{"compound": "Tl2Cu2TiS4", "space_group": "P42/mcm", "method": "r²SCAN+rVV10", "unit cell volume (18 atoms) [Å³]": 388.6}